InS (I4/mcm, No. 140) by WC → cell volume V (16 atoms) 386.4 Å³
BaAlGaO4 (Cc) by PBEsol+D3 → conventional cell volume (28 atoms) 421.4 Å³
La7As5Te (Cmcm, No. 63) by r²SCAN+rVV10 → unit cell volume (52 atoms) 1616 Å³, volume per atom 31.07 Å³
SrCaPb (Pnma) by DFT (r2SCAN) → volume of the conventional unit cell 428.0 Å³, number of atoms in the cell 12